Computed values

## monoclinic TiPtCo2 (No. 11)
DFT-PBEsol results
unit cell volume: 100.4 Å³
number of atoms in the cell: 8

## Hf3CoBi (P21/m)
SG4 results
conventional cell volume: 202.0 Å³
number of formula units Z: 2